Task: estimate the r2SCAN result for monoclinic PtPdIr (space group C2/m).
Answer: CIE L* 91, a* value -1, CIE b* 2 and C* 2

Task: estimate the r2SCAN result for tetragonal AgNi3Ca2Sb4 (space group P-4m2).
Answer: CIE L* 64, a* value 11, CIE b* -9 and C* 14

Task: estimate the r2SCAN result for hexagonal MoAs (space group P-6m2).
Answer: CIE L* 74, a* value 0.00, CIE b* -4 and C* 4

Task: estimate the r2SCAN+U+rVV10 result for tetragonal Cu2K3Br7 (space group I4/mmm).
Answer: CIE L* 29, a* value 9, CIE b* 23 and C* 24

Task: estimate the r2SCAN result for orthorhombic Zn6Ni6Mg (space group Immm).
Answer: CIE L* 80, a* value 4, CIE b* 11 and C* 11

Task: estimate the r2SCAN+rVV10 result for trigonal RhPd2Te6 (space group P-31m).
Answer: CIE L* 84, a* value 0.00, CIE b* -1 and C* 1

Q: What does r2SCAN give for TiPd2Au2 (space group P21/m)?
A: The CIE L* is 80, the a* value is 0.00, the CIE b* is -7 and the C* is 7.

Task: estimate the r2SCAN result for tetragonal Zn5Ag2Ni (space group I4/mmm).
Answer: CIE L* 81, a* value 0.00, CIE b* -2 and C* 2

Q: What does r2SCAN give for monoclinic AuY6Se3S2 (space group C2/m)?
A: The CIE L* is 73, the a* value is 2, the CIE b* is 20 and the C* is 20.

Q: What does r2SCAN give for Pd5CuBi2 (space group Pmma)?
A: The CIE L* is 80, the a* value is 0.00, the CIE b* is 3 and the C* is 3.

Task: estimate the r2SCAN result for tetragonal MgCa2AsN (space group P4/mmm).
Answer: CIE L* 60, a* value 1, CIE b* -6 and C* 6